First-principles data

Crystal, Symmetry, System, Functional, Result, expt.
Ba₃Co₄Si₁₆ (barium cobalt silicide), "I4/mmm, #139", -, r2SCAN, real part of the dielectric function at 633 nm 2.8; absorptive part ε2 of the complex permittivity for 633 nm light 20, -
Ca₄Ag₂O₇ (calcium silver oxide), "P2₁/c, #14", "temperature: 600, carriers: holes, doping: 19", "AMSET, without screening, in r2SCAN+U with spin-orbit coupling", AMSET hole drift mobility at T = 600 K 4 cm²/Vs; Seebeck coefficient calculated with AMSET at 600 K and a hole concentration of 10¹⁹ cm⁻³ 421 uV/K; peak thermoelectric power factor (PF) for holes calculated with AMSET at 600 K 2.9 μW/(cm K²), -
Mo₃Ge (molybdenum germanide), "P4/mmm, #123", -, r2SCAN, E_form 0.1 eV/atom, "Mo3Ge (Pm-3n): formation enthalpy = -21 kJ/mol, or -0.0544 eV/atom"
ZrTa6Sn6, P6/mmm, -, r2SCAN, bulk resistivity times mean free path along the axis where the product is largest 34.1 ×10⁻¹⁶ Ω m², -